At the r2SCAN level, the (0001) surface of ZnTi3N2 in P63/mmc shows a surface energy of 1.92 J/m2. At the PET-OMAD-S (machine-learned potential) level, Al1 Au2 Ga1 O4 in Pnnm shows a volume of 11.5 Å³/atom.